With HSE, we obtain for the vacancy–vacancy complex (VAs–VIn) in CuAu-I ordered InGaAs2 (an ordered alloy) (remark: v_In can rearrange into a lower defect) a pairing energy (> 0 is attractive) for Fermi level at the valence band maximum of 1.66 eV, a pairing energy (> 0 is attractive) for Fermi level in the middle of the gap of 1.63 eV, a pairing energy (> 0 is attractive) for Fermi level at the conduction band minimum of 1.46 eV and a pairing energy (> 0 is attractive) for neutral defects of 2.19 eV.

Calculations on the nitrogen–vacancy complex (NO–VCu) in cubic Cu2O (cuprous oxide) (Pn-3m, No. 224) with HSE yield a pairing energy (> 0 is attractive) for Fermi level in the middle of the gap of -0.47 eV and a pairing energy (> 0 is attractive) for Fermi level at the conduction band minimum of -1.48 eV.

Calculations on the fluorine–strontium complex (FO–SrZr) in monoclinic zirconia (P2_1/c, No. 14) with HSE (remark: the host may rearrange around Sr_Zr(0)) yield a pairing energy (> 0 is attractive) for neutral defects of 4.28 eV.

Calculations on Sb on Ge's site next to Si on Ge's site in diamond-cubic Ge (Fd-3m) with HSE yield a pairing energy (> 0 is attractive) for Fermi level at the valence band maximum of -0.01 eV, a pairing energy (> 0 is attractive) for Fermi level in the middle of the gap of -0.01 eV, a pairing energy (> 0 is attractive) for Fermi level at the conduction band minimum of -0.01 eV and a pairing energy (> 0 is attractive) for neutral defects of -0.01 eV.

With HSE, we obtain for Cl on C's site next to P on Si's site in 4H-SiC (P63mc) (remark: Cl_C–P_Si(+4) may not be converged) a pairing energy (> 0 is attractive) for (Cl_C-P_Si)^{4+} formed from Cl_C^{3+} + P_Si^{+} of -2.02 eV.

Calculations on the carbon–germanium complex (CO–GeIn) in c-indium oxide with r²SCAN (remark: the host may rearrange around C_O–Ge_In(+5); C_O–Ge_In(+5) may not be converged; the host may rearrange around C_O(+4)) yield a pairing energy (> 0 is attractive) for (C_O-Ge_In)^{5+} formed from C_O^{4+} + Ge_In^{+} of -0.65 eV.

With PBE0, we obtain for the hafnium–oxygen complex (Hf_Si–O_i) in beta-silicon nitride a pairing energy (> 0 is attractive) for (Hf_Si-O_i)^{0} formed from Hf_Si^{0} + O_i^{0} of 1.01 eV.

Calculations on the magnesium–tungsten complex (MgHf–WHf) in HfZrO4 (HZO) (Pc, No. 7) (an ordered alloy) with PBE0 (remark: some electrons of Mg_Hf–W_Hf(-5) may be the host's own; Mg_Hf–W_Hf(-5) may not be converged; some electrons of W_Hf(-3) may be the host's own) yield a pairing energy (> 0 is attractive) for (Mg_Hf-W_Hf)^{5-} formed from Mg_Hf^{2-} + W_Hf^{3-} of -0.68 eV.

Calculations on the aluminum–sulfur complex (AlSi–SO) in α-quartz silica (P3_221, No. 154) with HSE yield a pairing energy (> 0 is attractive) for (Al_Si-S_O)^{2+} formed from Al_Si^{+} + S_O^{+} of 3.60 eV, a pairing energy (> 0 is attractive) for (Al_Si-S_O)^{+} formed from Al_Si^{0} + S_O^{+} of 2.17 eV, a pairing energy (> 0 is attractive) for (Al_Si-S_O)^{0} formed from Al_Si^{-} + S_O^{+} of 1.69 eV and a pairing energy (> 0 is attractive) for (Al_Si-S_O)^{-} formed from Al_Si^{-} + S_O^{0} of 0.23 eV.

With PBE0, we obtain for the fluorine–yttrium complex (FO–YGe) in alpha-quartz germanium dioxide (remark: Y_Ge can rearrange into a lower defect) a pairing energy (> 0 is attractive) for (F_O-Y_Ge)^{+} formed from F_O^{+} + Y_Ge^{0} of 1.44 eV, a pairing energy (> 0 is attractive) for (F_O-Y_Ge)^{0} formed from F_O^{+} + Y_Ge^{-} of 1.96 eV and a pairing energy (> 0 is attractive) for (F_O-Y_Ge)^{2-} formed from F_O^{-} + Y_Ge^{-} of 0.21 eV.

Calculations on the hydrogen–oxygen complex (H_i–O_i) in β-gallium oxide (C2/m, No. 12) with HSE yield a pairing energy (> 0 is attractive) for (H_i-O_i)^{2+} formed from H_i^{+} + O_i^{+} of -0.24 eV, a pairing energy (> 0 is attractive) for (H_i-O_i)^{+} formed from H_i^{+} + O_i^{0} of 0.32 eV and a pairing energy (> 0 is attractive) for (H_i-O_i)^{-} formed from H_i^{+} + O_i^{2-} of 1.79 eV.

With HSE, we obtain for N on O's site next to Sn on Hf's site in monoclinic HfO2 (P21/c) a pairing energy (> 0 is attractive) for (N_O-Sn_Hf)^{4+} formed from N_O^{4+} + Sn_Hf^{0} of 0.09 eV, a pairing energy (> 0 is attractive) for (N_O-Sn_Hf)^{2+} formed from N_O^{2+} + Sn_Hf^{0} of 0.31 eV, a pairing energy (> 0 is attractive) for (N_O-Sn_Hf)^{+} formed from N_O^{+} + Sn_Hf^{0} of 0.43 eV and a pairing energy (> 0 is attractive) for (N_O-Sn_Hf)^{-} formed from N_O^{-} + Sn_Hf^{0} of 0.33 eV.

With HSE, we obtain for the gallium–zinc complex (GaSn–ZnSn) in cassiterite (tin dioxide) a pairing energy (> 0 is attractive) for (Ga_Sn-Zn_Sn)^{2-} formed from Ga_Sn^{-} + Zn_Sn^{-} of 0.14 eV and a pairing energy (> 0 is attractive) for (Ga_Sn-Zn_Sn)^{3-} formed from Ga_Sn^{-} + Zn_Sn^{2-} of -0.72 eV.

Calculations on the boron–magnesium complex (BN–MgB) in h-boron nitride (P6_3/mmc, No. 194) with PBE0 yield a pairing energy (> 0 is attractive) for (B_N-Mg_B)^{+} formed from B_N^{0} + Mg_B^{+} of 5.01 eV, a pairing energy (> 0 is attractive) for (B_N-Mg_B)^{0} formed from B_N^{0} + Mg_B^{0} of 3.34 eV and a pairing energy (> 0 is attractive) for (B_N-Mg_B)^{-} formed from B_N^{0} + Mg_B^{-} of 2.27 eV.

With HSE, we obtain for the fluorine–vacancy complex (FTe–VCd) in CdTe (cadmium telluride) a pairing energy (> 0 is attractive) for Fermi level at the valence band maximum of 0.69 eV, a pairing energy (> 0 is attractive) for Fermi level in the middle of the gap of 1.10 eV, a pairing energy (> 0 is attractive) for Fermi level at the conduction band minimum of 1.01 eV and a pairing energy (> 0 is attractive) for neutral defects of 1.72 eV.

Calculations on the boron–tin complex (BGa–SnGa) in GaAs (gallium arsenide) with r²SCAN yield a pairing energy (> 0 is attractive) for (B_Ga-Sn_Ga)^{+} formed from B_Ga^{0} + Sn_Ga^{+} of 0.04 eV.

Calculations on the fluorine–gallium complex (FO–GaSn) in alpha-tin monoxide (P4/nmm, No. 129) with r²SCAN yield a pairing energy (> 0 is attractive) for (F_O-Ga_Sn)^{0} formed from F_O^{+} + Ga_Sn^{-} of 0.44 eV.

With HSE, we obtain for the fluorine–zirconium complex (FO–ZrSc) in C-type scandium oxide a pairing energy (> 0 is attractive) for Fermi level at the host's own trapped hole's level of -0.50 eV, a pairing energy (> 0 is attractive) for Fermi level in the middle of the gap of -0.50 eV, a pairing energy (> 0 is attractive) for Fermi level at the conduction band minimum of 0.05 eV and a pairing energy (> 0 is attractive) for neutral defects of 0.51 eV.

With r²SCAN, we obtain for the nitrogen–silicon complex (NO–SiAl) in rhombohedral lanthanum aluminate (remark: N_O–Si_Al(+5) may not be converged) a pairing energy (> 0 is attractive) for (N_O-Si_Al)^{5+} formed from N_O^{4+} + Si_Al^{+} of -0.52 eV.

Calculations on C on Al's site next to Hf on Al's site in α-Al2O3 (R-3c) with r²SCAN (remark: C_Al–Hf_Al(-3) has rearranged away from the named sites; the host may rearrange around C_Al–Hf_Al(-3); the host may rearrange around C_Al(-3)) yield a pairing energy (> 0 is attractive) for (C_Al-Hf_Al)^{3-} formed from C_Al^{3-} + Hf_Al^{0} of 2.94 eV.

With HSE, we obtain for the tin–zinc complex (SnSi–ZnSi) in Si (silicon) a pairing energy (> 0 is attractive) for (Sn_Si-Zn_Si)^{0} formed from Sn_Si^{0} + Zn_Si^{0} of 0.43 eV, a pairing energy (> 0 is attractive) for (Sn_Si-Zn_Si)^{-} formed from Sn_Si^{0} + Zn_Si^{-} of 0.30 eV and a pairing energy (> 0 is attractive) for (Sn_Si-Zn_Si)^{2-} formed from Sn_Si^{0} + Zn_Si^{2-} of 0.00 eV.

With r²SCAN, we obtain for O on C's site next to S on C's site in C (Fd-3m) (remark: O_C–S_C(-1) has rearranged away from the named sites) a pairing energy (> 0 is attractive) for (O_C-S_C)^{-} formed from O_C^{-} + S_C^{0} of 5.91 eV.

With r²SCAN, we obtain for P on Te's site next to a vacancy of Zn in ZnTe (F-43m) (remark: P_Te–v_Zn can rearrange into a lower defect) a pairing energy (> 0 is attractive) for (P_Te-V_Zn)^{-} formed from P_Te^{-} + V_Zn^{0} of -0.17 eV, a pairing energy (> 0 is attractive) for (P_Te-V_Zn)^{2-} formed from P_Te^{-} + V_Zn^{-} of -0.33 eV and a pairing energy (> 0 is attractive) for (P_Te-V_Zn)^{3-} formed from P_Te^{-} + V_Zn^{2-} of -1.36 eV.

Calculations on Sc on Ga's site next to Zn on Ga's site in wurtzite GaN (P63mc) with r²SCAN yield a pairing energy (> 0 is attractive) for (Sc_Ga-Zn_Ga)^{0} formed from Sc_Ga^{0} + Zn_Ga^{0} of 0.01 eV and a pairing energy (> 0 is attractive) for (Sc_Ga-Zn_Ga)^{-} formed from Sc_Ga^{0} + Zn_Ga^{-} of 0.04 eV.